Q: What does DFT-PBEsol give for CdCo<sub>3</sub>N [No. 221]?
A: The volume of the conventional unit cell is 54.13 Å³ and the number of atoms in the cell is 5.